Calculated properties

Formula	Symmetry	Case	Theory	Result
MnGa$_2$Se$_2$S$_2$	P1	-	r2SCAN shifted to the HSE06 gap	long-wavelength refractive index 2.41; high-frequency dielectric constant ε$_∞$ 5.79; RI at 589 nm 2.55; birefringence Δn at long wavelengths 0.035; birefringence at 589 nm 0.043; Abbe coefficient 13
LaAg$_5$Ga$_2$	Immm	-	r2SCAN	ρλ figure of merit along the worst transport axis 18.2 ×10⁻¹⁶ Ω m²
MgPd4	I4/m	-	r2SCAN	4d-projected local density of states at the Fermi level per eV per palladium atom 1.16
Nb$_2$GeSe$_2$	R-3m	[1-100] axis strained by -3.6%, remaining dimensions unchanged	r2SCAN+D3(BJ)	strain energy E$_s$ 12.32 meV per atom; tension-positive uniaxial stress -5.418 GPa
SrGa$_2$Si$_2$O$_8$ feldspar	-	-	r2SCAN shifted to the HSE06 gap	long-wavelength refractive index 1.60; high-frequency dielectric constant ε$_∞$ 2.57; RI at 589 nm 1.62; birefringence Δn at long wavelengths 0.025; birefringence at 589 nm 0.025; Abbe coefficient 65
CaLaNS	R3m	p-type conduction	r2SCAN+SOC	Seebeck coefficient S at T = 600 K and doping concentration 1e+18 cm⁻³ 840 μV K⁻¹; Seebeck coefficient S at T = 600 K and doping concentration 1e+19 cm⁻³ 642 μV K⁻¹; Seebeck coefficient S at T = 600 K and doping concentration 1e+20 cm⁻³ 444 μV K⁻¹; Seebeck coefficient S at T = 600 K and doping concentration 1e+21 cm⁻³ 249 μV K⁻¹
pyrite-type magnesium ditelluride(100) slab	Pa-3	-	r2SCAN	surface ionization potential (IP) 5.28 eV
Sr$_2$Bi$_3$RuO$_{12}$	C2/m	-	r2SCAN	volume 15.5 A^3/atom